{"formula": "Ag", "sg": "Fm-3m", "xc": "DFT (PBEsol)", "cell volume V (4 atoms) [Å³]": 66.46}
{"formula": "Ti2Cr3AuGa3", "sg": "P63/mcm", "xc": "DFT (PBE)", "unit cell volume [Å³]": 280.1, "number of atoms in the cell": 18}
{"formula": "BaKSb", "sg": "F-43m", "xc": "r2SCAN meta-GGA", "unit cell volume [Å³]": 561.2, "number of atoms in the cell": 12}
{"formula": "CrFeO3", "sg": "R32", "xc": "PET-OMat-S (machine-learned potential)", "unit cell volume (hexagonal axes, 30 atoms) [Å³]": 313.3}